{"compound": "VTeSe4", "space_group": "C2/m, #12", "system": "Bi-for-Te substitution, 1/6 substitution", "method": "r2SCAN+D3(BJ)", "substitutional energy [eV]": -0.4}
{"compound": "Hg2Zn3Se4Te", "space_group": "Cm, #8", "system": "Cd-for-Hg substitution (site 2 of 2), 1/6 substitution", "method": "HSE06", "remark": "doubtful: it includes the strain energy of another functional's geometry", "substitutional energy [eV]": -0.9}
{"compound": "RhSn2", "space_group": "I4/mcm", "system": "Cd substituting for Sn, 1 in 16", "method": "LDA", "remark": "doubtful: it includes the strain energy of another functional's geometry", "substitutional energy [eV]": 0.5}
{"compound": "TaPt3S4Se4", "space_group": "P3m1", "system": "Br substituting for S (site 4 of 4), 1 in 12", "method": "rVV10", "substitutional energy [eV]": -0.2}
{"compound": "fergusonite LuNbO4", "space_group": "C2/c", "system": "Sr substituting for Lu, 1 in 4", "method": "WC", "remark": "doubtful: it includes the strain energy of another functional's geometry", "substitutional energy [eV]": 4.0}
{"compound": "Sr2Ag", "space_group": "C2/m, #12", "system": "K-for-Sr substitution (3-fold site), 1/24 substitution", "method": "PBEsol", "substitutional energy [eV]": 0.6}
{"compound": "Nb2CSe2", "system": "Si-for-C substitution in a sheet, 1/9 substitution", "method": "r2SCAN", "remark": "doubtful", "substitutional energy [eV]": 1.8}
{"compound": "kesterite Cu2ZnGeS4", "space_group": "I-4", "system": "P substituting for Zn, 1 in 5", "method": "MACE-MPA-0 (machine-learned potential)", "substitutional energy [eV]": 3.3}
{"compound": "Zr2TiC3", "space_group": "I4/mmm, #139", "system": "W-for-Ti substitution, 1/5 substitution", "method": "r2SCAN", "substitutional energy [eV]": 1.4}
{"compound": "magnesium telluride", "space_group": "R-3m, #166", "system": "Bi-for-Mg substitution, 1/14 substitution", "method": "LDA", "remark": "doubtful: it includes the strain energy of another functional's geometry", "substitutional energy [eV]": 2.6}
{"compound": "Pt2PdAu9", "space_group": "P4/mmm, #123", "system": "Zn-for-Au substitution (site 2 of 4), 1/18 substitution", "method": "r2SCAN+D3(BJ)+SOC", "remark": "doubtful: it includes the strain energy of another functional's geometry", "substitutional energy [eV]": -1.1}
{"compound": "Ca3Zn2As4", "space_group": "C2/m, #12", "system": "In-for-Zn substitution, 1/8 substitution", "method": "mBEEF", "remark": "doubtful: it includes the strain energy of another functional's geometry", "substitutional energy [eV]": 0.5}